Simulation summary

PBEsol gives orthorhombic ZrTi2Ag3Zn3In3 in Cmm2 a conventional cell volume of 416.8 Å³, a number of atoms in the cell of 24 and a volume per atom of 17.37 Å³. r2SCAN predicts that monoclinic yttrium orthoniobate (YNbO4) in P21 has a volume of the unit cell (Z = 2) of 143.8 Å³ and a volume per atom of 11.98 Å³. rVV10 gives monoclinic Zr4FeNiBi2 in Pm a unit cell volume (Z = 1) of 172.5 Å³ and a volume per atom of 21.57 Å³. r2SCAN gives BaSrBi2OSe4 in P21/m a unit cell volume (Z = 2) of 544.7 Å³ and a volume per atom of 30.26 Å³.